Simulation summary

Crystal  Symmetry  Method  Remark  Result
CuBiS2  P3m1  SevenNet-l3i5 (machine-learned potential)  -  unit cell volume 96.48 Å³; number of formula units Z 1; volume per atom 24.12 Å³
MgBeZn2Se4  Ama2  HSE  -  conventional cell volume 709.6 Å³; number of atoms in the cell 32
Sn2C3  Imma  HSE06+D3(BJ)  doubtful: it relaxed to a cell whose proportions differ from the given one's by over 8%  cell volume 342.9 Å³; number of formula units Z 4; volume per atom 17.15 Å³
Au4SnGe  P-1  r²SCAN  -  unit-cell volume 121.1 Å³; number of formula units Z 1
Mg3P16Te3  Pmn21  r2SCAN+rVV10  -  unit cell volume 1074 Å³; number of formula units Z 2; volume per atom 24.42 Å³
Co4CuAgSn8  C2/m  MACE-MPA-0 (machine-learned potential)  -  unit cell volume 546.1 Å³; number of atoms in the cell 28
Fe9Co2Ni  P4/mmm  SevenNet-0 (machine-learned potential)  -  unit cell volume (12 atoms) 139.5 Å³
WMo2Al8  C2/m  r²SCAN  -  conventional cell volume 327.9 Å³; number of formula units Z 2
CsScF4  I-4m2  GGA-PBEsol  -  unit cell volume 243.3 Å³; number of formula units Z 2
kamchatkite (KCu3O(SO4)2Cl)  Pnma  r²SCAN  -  volume of the conventional unit cell 887.0 Å³; number of formula units Z 4
CaCo2AlSi2  Amm2  r²SCAN  -  volume of the unit cell (Z = 4) 356.6 Å³
K3NaPt2As4  Pmmn  r2SCAN+rVV10  -  unit cell volume (20 atoms) 512.4 Å³
Lu4Zr3O12  P-1  r²SCAN  -  unit-cell volume (Z = 1) 242.1 Å³
RbNaAgH3  P21/m  r²SCAN  -  cell volume V 231.8 Å³; number of formula units Z 2
RuGe2  C2/m  BLYP  -  conventional cell volume 205.8 Å³; number of formula units Z 4
Sc2CCl2  R-3m  optB88-vdW  -  volume of the conventional unit cell (hexagonal axes) 270.8 Å³; number of atoms in the cell 15
Ni11P5  R3  r²SCAN  -  unit cell volume (hexagonal axes) 526.1 Å³; number of formula units Z 3; volume per atom 10.96 Å³
Ti(SeO3)2  P-3  r2SCAN+rVV10  -  unit cell volume 125.0 Å³; number of formula units Z 1; volume per atom 13.89 Å³
NbAl2  Fm-3m  GGA-PBE  -  unit-cell volume 243.9 Å³; number of atoms in the cell 12; volume per atom 20.33 Å³
Ni2SnIn  P4/mmm  OFR2  -  unit cell volume (4 atoms) 60.56 Å³
BaCoO2  P3121  rigid-ion Morse (force field)  -  volume of the conventional unit cell 207.5 Å³; number of formula units Z 3
calcium squarate (CaC4O4)  I41/amd  r2SCAN+D3(BJ)  -  unit cell volume (36 atoms) 481.7 Å³
ZrSnS2Te2  Cc  GGA-PBEsol  -  unit cell volume 666.4 Å³; number of atoms in the cell 24; volume per atom 27.76 Å³
V2TiMoS8  Pmm2  HSE06+D3(BJ)  -  cell volume V (12 atoms) 200.1 Å³